Crystal  Symmetry  System  Theory  Mean interatomic distance between silicon and its 8 nearest neighbouring atoms [Å]  Mean interatomic distance between germanium and its 8 nearest neighbouring atoms [Å]
Ir3SiGe  P2/m, no. 10  superlattice with a 1 + 1 repeat  r2SCAN  2.510  2.537